DFT results

We ran r2SCAN+U on Ba1 Mn1 O7 P2 (P21/c, No. 14) and found that its elastic tensor component C11 is 103 GPa, its elastic tensor component C12 is 48.4 GPa, its elastic tensor component C13 is 40.9 GPa, its elastic tensor component C22 is 123 GPa, its elastic tensor component C23 is 38.3 GPa and its elastic tensor component C33 is 80.8 GPa.
We ran r2SCAN on Ca1 Ir1 O6 Sr1 (P-31c, No. 163) and found that its magnetic transition temperature (MFA) is 199 K, its θ_CW is 199 K and its energy span of the magnon dispersion is 145 meV.